Calculated properties

crystal & space group & functional & remark & result \\
\hline
zinc-blende cadmium sulphide & - & PBE+D3(BJ) & - & unit cell volume (Z = 4) 201.3 Å³ \\
SrBi2S6 & P-31m & PET-OMAD-S (machine-learned potential) & - & unit cell volume (Z = 1) 243.4 Å³ \\
Ti₃N₂O₃ & Cmc2₁ & DFT-PBEsol & - & unit cell volume 363.5 Å³; number of atoms in the cell 32 \\
Mg2ZnCdTe4 & Pm & DFT-PBEsol & - & unit cell volume 257.2 Å³; number of formula units Z 1 \\
MnVF₆ & R3̄ & r²SCAN+U & - & unit cell volume (hexagonal axes) 316.1 Å³; number of atoms in the cell 24; volume per atom 13.17 Å³ \\
Cd₃HgS₄ & Amm2 & Stillinger-Weber (force field) & - & unit cell volume 398.6 Å³; number of formula units Z 2 \\
ZnSiSb₂ & R3m & DFT-PBE & - & unit cell volume (hexagonal axes) 343.2 Å³; number of atoms in the cell 12 \\
Ca₃MgRh₄N₄ & I4/mmm & DFT-PBEsol & - & unit cell volume 354.8 Å³; number of formula units Z 2 \\
Zn₃GaCr₈S₁₆ & R3m & DFT-r2SCAN & - & unit cell volume (hexagonal axes) 1501 Å³; number of atoms in the cell 84 \\
Cu₄InBi & P6̄m2 & PET-OMat-S (machine-learned potential) & - & unit cell volume (6 atoms) 102.6 Å³ \\
TlBiF₆ & P6̄ & DFT-r2SCAN & - & unit cell volume 112.6 Å³; number of atoms in the cell 8; volume per atom 14.07 Å³ \\
ordered TlCd₀.₅Zn₀.₅F₃ & Fm3̄m & DFT-HSE06 & - & unit cell volume (40 atoms) 638.1 Å³; volume per atom 15.95 Å³ \\
CaMg₅P₄ & P3̄m1 & mBEEF & - & unit cell volume 203.2 Å³; number of formula units Z 1; volume per atom 20.32 Å³ \\
Sr2NiI & P21/m & DFT-PBEsol & - & unit cell volume 253.3 Å³; number of formula units Z 2; volume per atom 31.66 Å³ \\
In₂MoO₆ & I4̄2m & DFT-r2SCAN & - & unit cell volume 232.8 Å³; number of formula units Z 2 \\
NbZn7 & Fm-3m & DFT-r2SCAN & - & unit cell volume (Z = 4) 475.8 Å³ \\
GaAlSb2 & R3m & SCAN+rVV10 & - & unit cell volume (hexagonal axes) 692.4 Å³; number of formula units Z 6 \\
VTi₃C₂N₂ & P4/mmm & DFT-PBEsol & - & unit cell volume 74.35 Å³; number of formula units Z 1 \\
AuAgPb₂ & Fm3̄m & MACE-MPA-0 (machine-learned potential) & - & unit cell volume (Z = 4) 393.6 Å³ \\
MgGa₂Sn & P4/mmm & DFT-r2SCAN & - & unit cell volume 82.20 Å³; number of atoms in the cell 4 \\
Ge₅S₆ & R3̄m & r²SCAN+rVV10 & doubtful: it relaxed to a cell whose proportions differ from the given one's by over 8% & unit cell volume (hexagonal axes, Z = 3) 671.2 Å³ \\
Hg₂SSe & R3m & PET-OMat-S (machine-learned potential) & - & unit cell volume (hexagonal axes) 346.5 Å³; number of formula units Z 3; volume per atom 28.87 Å³ \\
CH₃Br & Cmc2₁ & HSE06+D3 & - & unit cell volume (Z = 4) 278.7 Å³ \\
Ba₅As₃ & P6₃/mcm & DFT-r2SCAN & - & unit cell volume 604.2 Å³; number of formula units Z 2 \\
CuZn₂Ge & P6₃/mmc & DFT-PBEsol & - & unit cell volume 119.3 Å³; number of atoms in the cell 8; volume per atom 14.91 Å³ \\
Ti₂Pt₃ & Cmcm & DFT-PBEsol & - & unit cell volume (20 atoms) 305.2 Å³; volume per atom 15.26 Å³ \\
CaAl2Ge2 & P-3m1 & MACE-MPA-0 (machine-learned potential) & - & unit cell volume 109.0 Å³; number of formula units Z 1 \\
ScBN₂ & P3m1 & DFT-PBEsol & - & unit cell volume 39.97 Å³; number of formula units Z 1 \\
K₃Sc₄Te₈ & C2/m & r²SCAN+rVV10 & - & unit cell volume 960.9 Å³; number of atoms in the cell 30 \\
SnSi₃Ge₂C₂ & Cm & PET-MAD-S 1.6 (machine-learned potential) & - & unit cell volume 264.1 Å³; number of formula units Z 2 \\
SrHfPd₂ & P4/mmm & OFR2 & - & unit cell volume 84.68 Å³; number of atoms in the cell 4 \\
AgScZrSe₄ & Imma & DFT-PBE & - & unit cell volume 717.6 Å³; number of formula units Z 4 \\